| Compound | Method | Remark | Result |
|---|---|---|---|
| amorphous Ge41As20Te31Se8 | r²SCAN+rVV10 | a learned potential made the glass; this method failed its lab check; its conductivities tend to be low | thermal conductivity at 100 K from Allen-Feldman theory 0.151 W/mK; thermal conductivity at 150 K from Allen-Feldman theory 0.159 W/mK; thermal conductivity at 200 K from Allen-Feldman theory 0.163 W/mK; thermal conductivity at 250 K from Allen-Feldman theory 0.164 W/mK; thermal conductivity at 400 K from Allen-Feldman theory 0.166 W/mK; thermal conductivity at 500 K from Allen-Feldman theory 0.167 W/mK |
| bismuth tantalum oxide glass (Bi₀.₆₁Ta₀.₃₉O₁.₈₉) | r²SCAN+rVV10 | a learned potential made the glass; this method failed its lab check; its conductivities tend to be low | thermal conductivity at 100 K from Allen-Feldman theory 0.301 W/mK; thermal conductivity at 150 K from Allen-Feldman theory 0.400 W/mK; thermal conductivity at 200 K from Allen-Feldman theory 0.474 W/mK; thermal conductivity at 250 K from Allen-Feldman theory 0.527 W/mK; thermal conductivity at 400 K from Allen-Feldman theory 0.613 W/mK; thermal conductivity at 500 K from Allen-Feldman theory 0.639 W/mK |
| Se-Ga-Sb glass (28 at.% Ga and 12 at.% Sb, balance Se) | r²SCAN+rVV10 | a learned potential made the glass; this method failed its lab check; its conductivities tend to be low | thermal conductivity at 600 K from Allen-Feldman theory 0.194 W/mK |
| amorphous B61C21N18 at 2.033 g/cm³ | r²SCAN+rVV10 | a learned potential made the glass; this method failed its lab check; its conductivities tend to be low | thermal conductivity at 100 K from Allen-Feldman theory 0.408 W/mK; thermal conductivity at 150 K from Allen-Feldman theory 0.709 W/mK; thermal conductivity at 200 K from Allen-Feldman theory 0.993 W/mK; thermal conductivity at 250 K from Allen-Feldman theory 1.24 W/mK; thermal conductivity at 400 K from Allen-Feldman theory 1.73 W/mK; thermal conductivity at 500 K from Allen-Feldman theory 1.91 W/mK |
| Ge-Se-Te-Sb glass (29 at.% Se, 15 at.% Te and 9 at.% Sb, balance Ge) | r²SCAN+rVV10 | a learned potential made the glass; this method failed its lab check; its conductivities tend to be low | thermal conductivity at 100 K from Allen-Feldman theory 0.170 W/mK; thermal conductivity at 150 K from Allen-Feldman theory 0.180 W/mK; thermal conductivity at 200 K from Allen-Feldman theory 0.185 W/mK; thermal conductivity at 250 K from Allen-Feldman theory 0.187 W/mK; thermal conductivity at 400 K from Allen-Feldman theory 0.189 W/mK; thermal conductivity at 500 K from Allen-Feldman theory 0.190 W/mK |
| niobium lead tellurium oxide glass (Nb₀.₂₆Pb₀.₁₆Te₀.₅₈O₁.₉₇) | r²SCAN+rVV10 | a learned potential made the glass; this method failed its lab check; its conductivities tend to be low | thermal conductivity at 600 K from Allen-Feldman theory 0.600 W/mK |
| amorphous Sn51Zn18In17Ga14 oxide | r²SCAN+rVV10 | a learned potential made the glass; this method failed its lab check; its conductivities tend to be low | thermal conductivity at 600 K from Allen-Feldman theory 0.929 W/mK |
| ITZO glass (Sn:In:Zn = 53:35:12) | r²SCAN+rVV10 | a learned potential made the glass; this method failed its lab check; its conductivities tend to be low | thermal conductivity at 100 K from Allen-Feldman theory 0.446 W/mK; thermal conductivity at 150 K from Allen-Feldman theory 0.591 W/mK; thermal conductivity at 200 K from Allen-Feldman theory 0.693 W/mK; thermal conductivity at 250 K from Allen-Feldman theory 0.765 W/mK; thermal conductivity at 400 K from Allen-Feldman theory 0.876 W/mK; thermal conductivity at 500 K from Allen-Feldman theory 0.909 W/mK |
| lanthanum strontium oxide glass (La₀.₅Sr₀.₅O₁.₂₅) | r²SCAN+rVV10 | a learned potential made the glass; this method failed its lab check; its conductivities tend to be low | thermal conductivity at 600 K from Allen-Feldman theory 0.720 W/mK |
| amorphous Ge23Te66Se11 | r²SCAN+rVV10 | a learned potential made the glass; this method failed its lab check; its conductivities tend to be low | thermal conductivity at 600 K from Allen-Feldman theory 0.126 W/mK |
| zinc gallium oxide glass (Zn₀.₆₂Ga₀.₃₈O₁.₁₉) | r²SCAN+rVV10 | a learned potential made the glass; this method failed its lab check; its conductivities tend to be low | thermal conductivity at 100 K from Allen-Feldman theory 0.481 W/mK; thermal conductivity at 150 K from Allen-Feldman theory 0.613 W/mK; thermal conductivity at 200 K from Allen-Feldman theory 0.698 W/mK; thermal conductivity at 250 K from Allen-Feldman theory 0.756 W/mK; thermal conductivity at 400 K from Allen-Feldman theory 0.843 W/mK; thermal conductivity at 500 K from Allen-Feldman theory 0.869 W/mK |
| Si₀.₈₇₁C₀.₀₅₄N₀.₀₇₅:H glass (7 at.% H, mass density 2.258 g cm⁻³) | r²SCAN+rVV10 | a learned potential made the glass; this method failed its lab check; its conductivities tend to be low | thermal conductivity at 600 K from Allen-Feldman theory 0.738 W/mK |
| S-Ge-Te glass (36 at.% Ge and 14 at.% Te, balance S) | r²SCAN+rVV10 | a learned potential made the glass; this method failed its lab check; its conductivities tend to be low | thermal conductivity at 100 K from Allen-Feldman theory 0.148 W/mK; thermal conductivity at 150 K from Allen-Feldman theory 0.164 W/mK; thermal conductivity at 200 K from Allen-Feldman theory 0.172 W/mK; thermal conductivity at 250 K from Allen-Feldman theory 0.177 W/mK; thermal conductivity at 400 K from Allen-Feldman theory 0.183 W/mK; thermal conductivity at 500 K from Allen-Feldman theory 0.184 W/mK |
| La₃₇.₁Hf₃.₂O₅₄.₉N₄.₈ glass | r²SCAN+rVV10 | a learned potential made the glass; this method failed its lab check; its conductivities tend to be low | thermal conductivity at 600 K from Allen-Feldman theory 0.790 W/mK |
| Hf₃₁Zr₃.₁O₆₁.₃N₄.₆ glass | r²SCAN+rVV10 | a learned potential made the glass; this method failed its lab check; its conductivities tend to be low | thermal conductivity at 600 K from Allen-Feldman theory 1.02 W/mK |
| amorphous Si80Al20 oxynitride with 48% N | r²SCAN+rVV10 | a learned potential made the glass; this method failed its lab check; its conductivities tend to be low | thermal conductivity at 600 K from Allen-Feldman theory 1.48 W/mK |